Calculated properties

r2SCAN+rVV10 gives TlAgCu₂Br₄ (space group I222) an energy above the convex hull of 57 meV/atom, a cohesive energy Ec of 2.94 eV per atom, a density ρ of 5.78 g/cm³ and a formation energy with SOC of -0.447 eV per atom.
r²SCAN gives ordered Ta₀.₃₇₅Nb₀.₆₂₅P (space group Cm) a lattice constant a of 15.19 Å, a lattice constant b of 3.332 Å and a c of 11.91 Å.
r²SCAN predicts that CuRuO₄ (space group Pnc2) has a width of the photon-energy interval showing hyperbolic behaviour of 0.00 eV, a chroma C* of 12, a lightness in CIE L*a*b* colour space of 77, an a* (CIE 1976 L*a*b*) of 3, a CIELAB yellow-blue coordinate b* of 12 and a minimum plasma frequency over polarization directions of 1.52 eV.
r2SCAN+rVV10 gives Cs₃AgCu₂Cl₈ (space group C2/m) a hole effective mass along [010] of 1.0 m_0, a hole mass 2° off the c-axis of 24 m_0 and a hole effective mass at 2° from the a* axis of 32 m_0.